Calculated properties

Within r²SCAN+U, CoLa2O6Sr [Cmmm] is found to have a unit-cell volume of 626.0 Å³ and a number of formula units Z of 4.

C2HfV2 [R-3m] was studied in r²SCAN, where its unit-cell volume (hexagonal axes, 15 atoms) equals 173.7 Å³.

Within r²SCAN-L, C5Nb2Si2Zr [R3m] is found to have a unit-cell volume (hexagonal axes) of 394.6 Å³ and a number of formula units Z of 3.

Within r²SCAN, C3Fe2Y2 [C2/m] is found to have a unit-cell volume of 184.4 Å³ and a number of atoms in the cell of 14.

AgLaNiZn [R3m] was studied in PET-OMat-S (machine-learned potential), where its unit-cell volume (hexagonal axes) equals 247.6 Å³ and its number of atoms in the cell equals 12.

Ir3Ta [P6_3/mmc] was studied in r²SCAN, where its unit-cell volume equals 118.4 Å³ and its number of formula units Z equals 2.

SrNi2GeP [P4/nmm] was studied in PBEsol, where its unit-cell volume (Z = 2) equals 162.3 Å³.

Au8TaZr [Cmmm] was studied in PBEsol, where its unit-cell volume (Z = 2) equals 347.9 Å³.

Within PBE+U, Cr2Li3O13Ti4 [C2/m] is found to have a unit-cell volume of 518.3 Å³ and a number of atoms in the cell of 44.

Within r²SCAN+D3(BJ), GeSSe3Sn [P3m1] is found to have a unit-cell volume of 142.5 Å³ and a number of formula units Z of 1.

FrLuS2 [R-3m] was studied in mBEEF, where its unit-cell volume (hexagonal axes, 12 atoms) equals 345.2 Å³ and its volume per atom equals 28.76 Å³.

Within BEEF-vdW, AuNbRhZn [I-4m2] is found to have a unit-cell volume of 128.4 Å³, a number of formula units Z of 2 and a volume per atom of 16.05 Å³.

Within r²SCAN+D4, CdMgS2 [P4/mmm] is found to have a unit-cell volume of 75.76 Å³ and a number of atoms in the cell of 4.

Ac2NpO6 [Pnnm] was studied in r²SCAN+U, where its unit-cell volume equals 362.2 Å³ and its number of atoms in the cell equals 18.

STa6 [P-1] was studied in r²SCAN, where its unit-cell volume (14 atoms) equals 244.6 Å³.

Al3AsP2 [I-4m2] was studied in PBEsol, where its unit-cell volume equals 255.0 Å³ and its number of formula units Z equals 2.

In8S2Se3Te3 [Pm] was studied in r²SCAN+D3(BJ), where its unit-cell volume equals 498.5 Å³ and its number of atoms in the cell equals 16.

Within r²SCAN, IrPt12Rh3 [Imm2] is found to have a unit-cell volume (Z = 2) of 517.2 Å³.

Within PBEsol, Ta2B [P-3m1] is found to have a unit-cell volume (Z = 1) of 42.78 Å³ and a volume per atom of 14.26 Å³.

GePd2Si [P4/mmm] was studied in MACE-MPA-0 (machine-learned potential) (remark: doubtful: it relaxed to a cell whose proportions differ from the given one's by over 8%), where its unit-cell volume (4 atoms) equals 62.39 Å³.

O2SnV [R-3m] was studied in r²SCAN, where its unit-cell volume (hexagonal axes, 12 atoms) equals 162.4 Å³.

Within r²SCAN+rVV10, Sc2SeSi [I4_1/amd] is found to have a unit-cell volume (Z = 4) of 325.4 Å³.

Within PBE, β-AlGaO3 is found to have a unit-cell volume (20 atoms) of 209.1 Å³ and a volume per atom of 10.46 Å³.

Within r²SCAN, AuIr2 [Fd-3m] is found to have a unit-cell volume (Z = 8) of 395.5 Å³.